{"formula": "ZrSiO4", "sg": "No. 4", "xc": "r²SCAN", "unit cell volume (Z = 2) [Å³]": 120.5}
{"formula": "NbSi2C3", "sg": "No. 156", "xc": "MACE-MPA-0 (machine-learned potential)", "unit-cell volume [Å³]": 143.1, "number of atoms in the cell": 12}
{"formula": "BaHf(BO3)2", "sg": "No. 167", "xc": "HSE", "unit-cell volume (hexagonal axes, Z = 6) [Å³]": 787.2}
{"formula": "Si2H2Cl4", "sg": "No. 14", "xc": "DFT-LDA", "unit cell volume (16 atoms) [Å³]": 313.1}